ordered Mg₀.₅Cd₀.₅Se [R3m], -1.2% uniaxial strain along [0001]
functional: HSE06
strain averaged over the two transverse directions: 0.338 %

RbCuMnTe₂ [I4̄m2], -1.2% uniaxial strain along [001]
functional: HSE06
strain averaged over the two transverse directions: 0.251 %

Zr₂Si (dizirconium silicide) [I4/mcm], +0.75% uniaxial strain along [001]
functional: r2SCAN
strain averaged over the two transverse directions: -0.178 %